Computed values

With r²SCAN, we obtain for La2CoPtC (lanthanum cobalt platinum carbide) (P4/mmm, #123) a spectral reflectance R(λ) at 450 nm of 43 %, a spectral reflectance R(λ) at 550 nm of 50 %, a spectral reflectance R(λ) at 633 nm of 54 % and a spectral reflectance R(λ) at 650 nm of 54 %.

With r²SCAN, we obtain for intermetallic NbCoRuAl (F-43m, #216) a spectral reflectance R(λ) at 450 nm of 57 %, a spectral reflectance R(λ) at 550 nm of 50 %, a spectral reflectance R(λ) at 633 nm of 46 % and a spectral reflectance R(λ) at 650 nm of 46 %.

With r²SCAN, we obtain for La6C2NCl3 (C2/m) a spectral reflectance R(λ) at 450 nm of 19 %, a spectral reflectance R(λ) at 550 nm of 17 %, a spectral reflectance R(λ) at 633 nm of 23 % and a spectral reflectance R(λ) at 650 nm of 25 %.

Calculations on Zr2TiPd (P4/mmm) with r²SCAN yield a spectral reflectance R(λ) at 450 nm of 47 %, a spectral reflectance R(λ) at 550 nm of 60 %, a spectral reflectance R(λ) at 633 nm of 62 % and a spectral reflectance R(λ) at 650 nm of 62 %.